EuPtIn [Pnma]
functional: r2SCAN
Fermi-level density of states g(EF) in the presence of SOC: 1.07 per eV per atom

Bi2ZnNiO6 [P21/c]
functional: r²SCAN+U
Fermi-level density of states g(EF) in the presence of SOC: 0.09 per eV per atom

Sr₂HfTaO₆ [Fm3̄m]
functional: r2SCAN
Fermi-level density of states g(EF) in the presence of SOC: 0.20 per eV per atom

Pa₂C₂S [C2/c]
functional: r2SCAN
Fermi-level density of states g(EF) in the presence of SOC: 0.53 per eV per atom

La₆SiSb₂Te₃ [C2/m]
functional: r²SCAN+rVV10
Fermi-level density of states g(EF) in the presence of SOC: 0.39 per eV per atom

Hf2Nb4C3S3 [C2/c]
functional: r2SCAN
Fermi-level density of states g(EF) in the presence of SOC: 0.29 per eV per atom
cohesive energy with SOC: 6.90 eV atom⁻¹

HfTaCo [Ima2]
functional: r2SCAN
Fermi-level density of states g(EF) in the presence of SOC: 0.86 per eV per atom
cohesive energy with SOC: 6.21 eV atom⁻¹

SrRhSn₄ [Cmcm]
functional: r2SCAN
Fermi-level density of states g(EF) in the presence of SOC: 0.42 per eV per atom

Ba₂AgZn₃Sn₄ [P4̄m2]
functional: r2SCAN
Fermi-level density of states g(EF) in the presence of SOC: 0.29 per eV per atom

Li₂CeUS₄ [P2/m]
functional: r2SCAN
Fermi-level density of states g(EF) in the presence of SOC: 0.11 per eV per atom

Ba₆Au₅Sn [Immm]
functional: r2SCAN
Fermi-level density of states g(EF) in the presence of SOC: 0.69 per eV per atom

TaH₂ (tantalum dihydride) [Fm3̄m]
functional: r2SCAN
Fermi-level density of states g(EF) in the presence of SOC: 0.35 per eV per atom
cohesive energy with SOC: 4.17 eV atom⁻¹

Hf₂VIr₃ [R3̄m]
functional: r2SCAN
Fermi-level density of states g(EF) in the presence of SOC: 0.78 per eV per atom
cohesive energy with SOC: 6.86 eV atom⁻¹

Ba₂Pt₄Ga₃Sb [P4̄m2]
functional: r2SCAN
Fermi-level density of states g(EF) in the presence of SOC: 0.38 per eV per atom

La₃NiIr₂Zn₃ [P6̄2m]
functional: r2SCAN
Fermi-level density of states g(EF) in the presence of SOC: 0.60 per eV per atom
cohesive energy with SOC: 4.26 eV atom⁻¹

Y3Pt4Sn4 [Immm]
functional: r2SCAN
Fermi-level density of states g(EF) in the presence of SOC: 0.41 per eV per atom